When orthorhombic GeS(100) with a cubic HfO2(111) overlayer is calculated with r2SCAN+rVV10 with HSE06 band edges, the valence-band edge of the film above that of the substrate is -2.76 eV and the conduction-band edge of the film above that of the substrate is 0.984 eV. We ran r2SCAN+rVV10 with HSE06 band edges on cubic ZnSe(110) with a chalcopyrite MgGeP2(101) overlayer, coincidence cell 2 and found that its valence-band edge of the film above that of the substrate is 0.234 eV and its conduction-band edge of the film above that of the substrate is -0.0219 eV. When I4/mcm KInTe2(100) on P63mc CdS(0001)A is calculated with r2SCAN+rVV10 with HSE06 band edges, the valence-band edge of the film above that of the substrate is 0.481 eV and the conduction-band edge of the film above that of the substrate is -0.101 eV. When P-43m Cu3VSe4(110) on P63/mmc WS2(0001) is calculated with r2SCAN+rVV10 with HSE06 band edges, the valence-band edge of the film above that of the substrate is 0.772 eV and the conduction-band edge of the film above that of the substrate is 0.965 eV. We ran r2SCAN+rVV10 with HSE06 band edges on F-43m InAs(110) on Cmcm CaPtO3(110) and found that its valence-band edge of the film above that of the substrate is -0.06 eV and its conduction-band edge of the film above that of the substrate is -2.88 eV. When SiC(111)B [F-43m] with a rhombohedral Ca2Pt3O8(0001) overlayer is calculated with r2SCAN+rVV10 with HSE06 band edges, the valence-band edge of the film above that of the substrate is -2.07 eV and the conduction-band edge of the film above that of the substrate is -1.34 eV. We ran r2SCAN+rVV10 with HSE06 band edges on rhombohedral CuInO2(11-20) with an orthorhombic GeSe(100) overlayer and found that its valence-band edge of the film above that of the substrate is 0.63 eV and its conduction-band edge of the film above that of the substrate is 0.28 eV. We ran r2SCAN+rVV10 with HSE06 band edges on C2/c Y2SiO5(10-1) on R-3m AgScO2(01-12) and found that its valence-band edge of the film above that of the substrate is -1.46 eV and its conduction-band edge of the film above that of the substrate is 1.58 eV. When Fm-3m BaSe(100) on Pca21 HfO2(100) is calculated with r2SCAN+rVV10 with HSE06 band edges, the valence-band edge of the film above that of the substrate is 2.89 eV and the conduction-band edge of the film above that of the substrate is -0.48 eV. When cubic K2Pt(111) with a grossite CaAl4O7(100) overlayer is calculated with r2SCAN+rVV10 with HSE06 band edges, the valence-band edge of the film above that of the substrate is -3.13 eV and the conduction-band edge of the film above that of the substrate is 0.926 eV. We ran r2SCAN+rVV10 with HSE06 band edges on I4mm Pb2ZrTiO6(100) [perovskite (110)] on Pna21 BiInO3(100) and found that its valence-band edge of the film above that of the substrate is 0.170 eV. We ran r2SCAN+rVV10 with HSE06 band edges on cubic Lu2O3(100) with a tetragonal BaSe3(001) overlayer and found that its valence-band edge of the film above that of the substrate is 2.02 eV and its conduction-band edge of the film above that of the substrate is -1.84 eV. We ran r2SCAN+rVV10 on F-43m CdSe(110) on I-42d CdSnAs2(110) (remark: not checked against measurements) and found that its valence-band edge of the film above that of the substrate is -0.70 eV and its conduction-band edge of the film above that of the substrate is 0.21 eV. We ran r2SCAN+rVV10 with HSE06 band edges on tetragonal Ba3SiO5(001) with a cubic C(110) overlayer, coincidence cell 2 and found that its valence-band edge of the film above that of the substrate is 0.284 eV and its conduction-band edge of the film above that of the substrate is 0.650 eV. When trigonal BaMg2P2(0001) with a chalcopyrite AgAlTe2(110) overlayer, coincidence cell 2 is calculated with r2SCAN+rVV10 with HSE06 band edges, the valence-band edge of the film above that of the substrate is 0.184 eV and the conduction-band edge of the film above that of the substrate is 0.389 eV. When monoclinic LaNbO4(110) with a SiO2(110) [I-42d] overlayer is calculated with r2SCAN+rVV10 with HSE06 band edges, the valence-band edge of the film above that of the substrate is -0.87 eV and the conduction-band edge of the film above that of the substrate is 1.69 eV.